DFT results

crystal & symmetry & system & functional & remark & result \\
\hline
P4$_2$/mnm MgF$_2$(100) with a P$\bar{3}$m1 Tm$_2$O$_2$S(01$\bar{1}$1) overlayer & - & - & r2SCAN+rVV10 & - & work of separation 0.760 J/m²; shortest distance across 2.02 Å; interface dipole -0.291 eV \\
BNa$_2$O$_3$Rb & Pmmn, no. 59 & Pr$_{\mathrm{Na}}$ center & DD-RSH-CAM & further charges may be stable; 4f levels left out & transition level above valence band (+2/+1) 5.57 eV; transition level below conduction band (+2/+1) 2.04 eV; transition level above valence band (+1/0) 6.90 eV \\
BiInS$_4$Tl$_2$ & C2/m, no. 12 & - & r2SCAN meta-GGA & without LO-TO splitting & highest zone-center phonon frequency 263 cm-1 \\
Ga$_6$LaY & P4/mmm, no. 123 & - & r2SCAN meta-GGA & - & resistivity times mean free path along worst axis 11.2 ×10⁻¹⁶ Ω m² \\
NaZnP & P4/nmm & Na vacancy, in the growth that favours it most & r2SCAN with HSE06 band edges & - & formation energy with Fermi level in mid gap 0.13 eV \\
Yb/ZnTe(110) Schottky contact & - & - & r2SCAN with HSE06 band edges & this method failed a lab check: a barrier's change between two contacts on one III–V crystal; this method failed a lab check: a barrier's change between two nitrides or other such compounds on Si or Ge & electron barrier 0.431 eV; hole barrier 1.53 eV \\
Nb5Al3B & P63/mcm & - & r2SCAN meta-GGA & - & reflectance (450 nm) 51 %; reflectance (550 nm) 57 %; reflectance (633 nm) 59 %; reflectance (650 nm) 59 % \\
ScFe2B2C & I4/mmm & - & r2SCAN meta-GGA & - & nearest neighbours (B–C) 1.47 Å; nearest neighbours (Fe–B) 2.13 Å; nearest neighbours (Sc–C) 2.36 Å \\
pyrite-type copper ditelluride & - & V$_{\mathrm{Te}}^{0}$ center, Te-rich growth conditions & r2SCAN meta-GGA & - & unrelaxed formation energy 1.11 eV; change of net moment 0.0 μB \\
CuNbRuSn & F$\bar{4}$3m, no. 216 & - & r2SCAN shifted to the HSE06 gap & - & direct absorption at 589 nm 79 per μm; efficiency of an ideal solar cell 0.5 μm thick by direct absorption 9.3 % \\
CdCu$_2$SSnTe$_3$ & Cm, no. 8 & V$_{\mathrm{Cd}}$ center, in the growth limit that most favours this defect & r2SCAN+rVV10 with HSE06 band edges & - & formation energy with Fermi level in mid gap 0.91 eV \\
AlCu$_2$InS$_3$Se & P1, no. 1 & - & r2SCAN meta-GGA & - & volume 20.5 Å³/atom \\
Cu$_2$FeGa$_4$ & I4/mmm, no. 139 & at the lattice parameters of FeCu$_2$Al$_4$ & optB86b-vdW & - & density of states within about 0.2 eV of the Fermi level 0.524 states/eV per atom; spin polarisation near the Fermi level -28.14 %; largest spin moment on one atom 0.538 μB \\
P4$_2$/mnm V$_8$N(100) with a Fm$\bar{3}$m Cu(110) overlayer & - & - & r2SCAN+rVV10 & - & work of separation 4.19 J/m²; shortest distance across 2.41 Å; contact potential -0.276 eV \\
NiSe$_4$V & Cm, no. 8 & - & r2SCAN+rVV10 & - & elastic constant (C44) 18.7 GPa; elastic constant (C55) 13.2 GPa; elastic constant (C66) 24.1 GPa; elastic constant (C15) -2.2 GPa; elastic constant (C25) -1.3 GPa; elastic constant (C35) -18.1 GPa \\
alpha′-CoFe & - & dilute Ag impurity & r2SCAN meta-GGA & it replaces Fe; with a chemical potential of -0.43 eV for the replaced atom & heat of solution from its element 1.46 eV \\
HfO$_4$V & P2/c, no. 13 & 600 K & r2SCAN+U & - & frequency below which heat is carried (50%) 77 cm-1; frequency below which heat is carried (90%) 428 cm-1 \\
AgCuIn2S4 & I-42m & (103) surface, ending in half a plane of Ag over S & r2SCAN meta-GGA & - & outer atoms move out from slab middle (Ag) -0.82 Å \\
Pu$_2$S$_6$ScTl$_3$ & C2/m, no. 12 & - & r2SCAN+rVV10 shifted to the HSE06 gap & - & calculated onset above band gap 0.00 eV; onset of direct absorption at 10 per μm 3.05 eV; direct absorption at 589 nm 0.00 per μm; efficiency of an ideal solar cell 0.5 μm thick by direct absorption 17.2 % \\
CaCo$_2$Ga$_2$ & I4/mmm, no. 139 & - & r2SCAN meta-GGA & - & calculated band gap 0.00 eV \\
CaO$_6$PdTe & P$\bar{3}$1c, no. 163 & - & r2SCAN meta-GGA & - & electron Frohlich coupling 4.99; electron polaron binding 303 meV; hole Frohlich coupling 4.16; hole polaron binding 260 meV; mean longitudinal polar phonon 58 meV \\
I$_4$InTi & C2/m, no. 12 & - & HSE06 hybrid DFT & - & sizes of the largest moments within atomic spheres (Ti) 0.96 μB \\
FeIr$_3$ & Pm$\bar{3}$m, no. 221 & +2.25% equibiaxial strain in (111) & MACE-MPA-0 (machine-learned potential) & - & volume 14.5 Å³/atom \\
Ir3Zn2Si & Cmmm & - & r2SCAN meta-GGA & - & colour CIELAB (L*) 73; colour CIELAB (a*) 1; colour CIELAB (b*) 0.00; colour CIELAB (C*) 1 \\